Computed values

antimony (Sb) (space group No. 123) / DFT (r2SCAN) / unit cell volume 29.41 Å³ / number of atoms in the cell 1
Ru4Cu5Al3 (space group P3m1) / MACE-MPA-0 (machine-learned potential) / unit cell volume (Z = 1) 157.8 Å³
LaBN (space group No. 63) / DFT (r2SCAN) / volume of the conventional unit cell (12 atoms) 171.8 Å³
intermetallic Zr4WZn3 (space group No. 123) / DFT (PBEsol) / unit cell volume 144.5 Å³ / number of formula units Z 1
intermetallic Ti2Ni5Pd (space group No. 139) / EAM (force field) / unit cell volume (Z = 2) 209.2 Å³
intermetallic La2PdCu (space group No. 123) / hybrid DFT (HSE06) / cell volume V 99.62 Å³ / number of atoms in the cell 4
COSe (space group No. 160) / rev-vdW-DF2 / cell volume (hexagonal axes) 206.4 Å³ / number of atoms in the cell 9
intermetallic ErPdPt2 (space group No. 123) / DFT (PBE) / conventional cell volume 68.88 Å³ / number of formula units Z 1 / volume per atom 17.22 Å³
copper (Cu) / DFT (PBEsol) / unit cell volume (4 atoms) 45.22 Å³
intermetallic Sc6NiPd2Zn3 (space group No. 65) / hybrid DFT (HSE06) / volume of the conventional unit cell 433.8 Å³ / number of atoms in the cell 24 / volume per atom 18.07 Å³
m-Ni4B3 / DFT (r2SCAN) / cell volume 233.5 Å³ / number of formula units Z 4 / volume per atom 8.340 Å³
zinc tungsten nitride (ZnWN2) (space group No. 186) / PET-OMat-S (machine-learned potential) / unit cell volume (Z = 2) 86.62 Å³
rubidium hexafluorostannate (Rb2SnF6) (space group No. 225) / DFT (r2SCAN) / unit cell volume 664.9 Å³ / number of atoms in the cell 36
barium sodium copper oxide (BaNaCuO2) (space group No. 15) / DFT (PBE) / unit cell volume 362.0 Å³ / number of atoms in the cell 20
intermetallic Fe2RhPt6 (space group No. 12) / DFT (r2SCAN) / conventional cell volume (Z = 2) 263.3 Å³ / volume per atom 14.63 Å³
BaSrTiSnO6 (space group No. 47) / DFT (PBE) / unit cell volume 134.3 Å³ / number of atoms in the cell 10
Hf3Zr4Ge (space group Pmm2) / DFT (PBE) / unit cell volume 175.7 Å³ / number of atoms in the cell 8
KCoVF6 (space group C2/c) / PBE+U / unit-cell volume (Z = 4) 582.5 Å³ / volume per atom 16.18 Å³
CuSiO3·H2O (space group R-3) / DFT (PBEsol) / volume of the unit cell (hexagonal axes) 1421 Å³ / number of formula units Z 18 / volume per atom 9.870 Å³
copper nickel fluoride (Cu4NiF7) (space group No. 216) / PBE+U / cell volume V 718.6 Å³ / number of atoms in the cell 48
TiTaSi4 (space group P21/m) / SevenNet-l3i5 (machine-learned potential) / cell volume V 178.0 Å³ / number of atoms in the cell 12
CuSnO3 (space group R32) / DFT (PBEsol) / unit cell volume (hexagonal axes) 338.3 Å³ / number of atoms in the cell 30
Pb2SnSSe2 (space group Imm2) / DFT (r2SCAN) / cell volume 336.0 Å³ / number of atoms in the cell 12 / volume per atom 28.00 Å³
NiAs-type IrSn / PET-OMAD-S (machine-learned potential) / unit cell volume 76.62 Å³ / number of formula units Z 2